Formula	Symmetry	Theory	Computed min. direct gap [eV]
half-Heusler ScAuSn	F-43m, No. 216	HSEsol	1.713